According to GGA-PBEsol, In6AlAs5Sb2 (space group Cm) has a unit-cell volume (Z = 2) of 815.1 Å³.
According to SevenNet-l3i5 (machine-learned potential), Cs2SrPbBi2 intermetallic (space group P-4m2) (remark: doubtful: it relaxed to a cell whose proportions differ from the given one's by over 8%) has a unit-cell volume (6 atoms) of 290.1 Å³.
According to r2SCAN+rVV10, CdAlCl4 (cadmium aluminum chloride) (space group C2/m) has a unit-cell volume (Z = 4) of 689.8 Å³.
According to vdW-DF-C09, Li3In2 intermetallic (space group R-3m) has a unit-cell volume (hexagonal axes, 15 atoms) of 282.8 Å³ and a volume per atom of 18.85 Å³.